First-principles data

PBEsol run on TiAuZn2 (P4/mmm, tetragonal) finished: volume = 15 Å^3/atom